Calculated properties

1. Ti5Si3 (I4/mcm): r²SCAN volume of the unit cell (32 atoms) 491.5 Å³
2. Pb2CdS2Se (#139): PET-MAD-S 1.6 (machine-learned potential) cell volume 306.2 Å³, number of formula units Z 2
3. La4FeRuRh2Ge8 (#8): PET-OMat-S (machine-learned potential) cell volume V (Z = 2) 656.1 Å³
4. CuAgAl2S4 (#82): LDA unit cell volume 304.5 Å³, number of atoms in the cell 16
5. monoclinic MoTe2: rev-vdW-DF2 unit cell volume 306.2 Å³, number of atoms in the cell 12
6. Cs2TlSb (#44): PBEsol volume of the conventional unit cell 345.6 Å³, number of formula units Z 2
7. CaLaPt2Zn2 (#164): r²SCAN unit cell volume 128.7 Å³, number of formula units Z 1, volume per atom 21.44 Å³
8. Sc5Co2PtIn2 (#127): r²SCAN cell volume (20 atoms) 382.0 Å³
9. LaLuTa2O8 (#5): PBE unit cell volume 312.3 Å³, number of atoms in the cell 24
10. TlTaSe3 (#62): HSE06+D3 cell volume (20 atoms) 486.2 Å³
11. CaNiCuSi2 (#119): MS-B86bl unit-cell volume 157.5 Å³, number of atoms in the cell 10
12. Ca2MgTe3 (#71): SevenNet-0 (machine-learned potential) unit cell volume (12 atoms) 371.3 Å³
13. TlBiS2 (#166): r2SCAN+rVV10 unit cell volume (hexagonal axes, 12 atoms) 321.0 Å³, volume per atom 26.75 Å³
14. SnPbSi4Ge6 (C222): PBEsol volume of the unit cell 574.0 Å³, number of atoms in the cell 24
15. Y2AgAuTe (#38): r²SCAN unit cell volume 266.3 Å³, number of formula units Z 2
16. SrAg4Bi2 (R-3m): PBE unit cell volume (hexagonal axes, Z = 3) 530.3 Å³